Simulation summary

## Bi2BrCl7 in P1, #1
r2SCAN+rVV10 results
principal EFG component V_zz at Br: 120.60 10²¹ V/m²
EFG asymmetry parameter η at Br: 0.02
bromine-79 nuclear quadrupole resonance (NQR) frequency: 450.1 MHz
⁷⁹Br nuclear quadrupole coupling constant: 900.2 MHz